BaBe2AsP (space group I4mm, #107) by DFT-r2SCAN => size of the Be NMR quadrupolar coupling CQ 0.024 MHz, highest NQR transition frequency for Be 0.013 MHz, electric field gradient (EFG) Vzz at arsenic nuclei -0.172 ×10²¹ V/m², electric field gradient asymmetry η at the arsenic nucleus 0.00, size of the As NMR quadrupolar coupling CQ 1.30 MHz, highest NQR transition frequency for As 0.648 MHz